## PtBa8O2 (C2/m)
r2SCAN+rVV10 results
elastic constant C44: 7.5 GPa
elastic constant C55: 6.3 GPa
elastic constant C66: 8.5 GPa
elastic constant C15: -0.6 GPa
elastic constant C25: -0.3 GPa
elastic constant C35: 2.0 GPa

## C4H9N9O5 (P-1)
r2SCAN+rVV10 results
elastic constant C45: 7.8 GPa
elastic constant C46: 0.7 GPa
elastic constant C56: -0.3 GPa

## Al28V (I-43m)
r²SCAN results
elastic constant C11: 140 GPa
elastic constant C12: 59.6 GPa
elastic constant C44: 13.8 GPa

## Ir2RuSc4 (R-3m)
r²SCAN results
elastic constant C11: 193 GPa
elastic constant C12: 95.3 GPa
elastic constant C13: 108 GPa
elastic constant C33: 174 GPa
elastic constant C44: 60.6 GPa
elastic constant C14: 21.4 GPa

## InSc3CN (P-3m1)
r²SCAN results
elastic constant C11: 209 GPa
elastic constant C12: 87.0 GPa
elastic constant C13: 35.6 GPa
elastic constant C33: 202 GPa
elastic constant C44: 51.9 GPa
elastic constant C14: -3.9 GPa

## Ir2FeGe4 (C2/m)
r²SCAN results
elastic constant C44: 65.8 GPa
elastic constant C55: 66.2 GPa
elastic constant C66: 52.7 GPa
elastic constant C15: -19.5 GPa
elastic constant C25: -11.6 GPa
elastic constant C35: 17.3 GPa

## ErAsSe (Pnma)
r²SCAN results
elastic constant C11: 148 GPa
elastic constant C12: 42.1 GPa
elastic constant C13: 42.9 GPa
elastic constant C22: 166 GPa
elastic constant C23: 56.1 GPa
elastic constant C33: 155 GPa

## ScAg8Zn2 (C2/m)
r²SCAN results
elastic constant C11: 157 GPa
elastic constant C12: 91.7 GPa
elastic constant C13: 59.5 GPa
elastic constant C22: 125 GPa
elastic constant C23: 96.0 GPa
elastic constant C33: 148 GPa

## La6Ge2SbSe3 (C2/m)
r2SCAN+rVV10 results
elastic constant C11: 143 GPa
elastic constant C12: 23.1 GPa
elastic constant C13: 25.1 GPa
elastic constant C22: 114 GPa
elastic constant C23: 59.1 GPa
elastic constant C33: 108 GPa

## Sc3Cu2CsTe6 (C2/m)
r2SCAN+rVV10 results
elastic constant C46: -0.4 GPa

## Cu2Pt2Ni (C2/m)
r²SCAN results
elastic constant C11: 292 GPa
elastic constant C12: 187 GPa
elastic constant C13: 138 GPa
elastic constant C22: 261 GPa
elastic constant C23: 174 GPa
elastic constant C33: 311 GPa

## Tb4SiBr6 (Pbam)
r2SCAN+rVV10 results
elastic constant C11: 25.4 GPa
elastic constant C12: 19.8 GPa
elastic constant C13: 9.2 GPa
elastic constant C22: 29.8 GPa
elastic constant C23: 9.9 GPa
elastic constant C33: 59.3 GPa

## PtSr2P2 (C2/m)
r²SCAN results
elastic constant C44: 37.6 GPa
elastic constant C55: 51.6 GPa
elastic constant C66: 31.0 GPa
elastic constant C15: -10.3 GPa
elastic constant C25: 0.8 GPa
elastic constant C35: -5.5 GPa

## K3YbS3O12 (Cc)
r²SCAN results
elastic constant C46: -1.5 GPa

## AuMgBiTe3 (P21/m)
r2SCAN+rVV10 results
elastic constant C44: 6.7 GPa
elastic constant C55: 8.9 GPa
elastic constant C15: 5.0 GPa

## Bi2La4N2S (C2/m)
r2SCAN+rVV10 results
elastic constant C44: 37.6 GPa
elastic constant C55: 13.3 GPa
elastic constant C66: 38.5 GPa
elastic constant C15: 10.1 GPa
elastic constant C25: 3.5 GPa
elastic constant C35: 2.7 GPa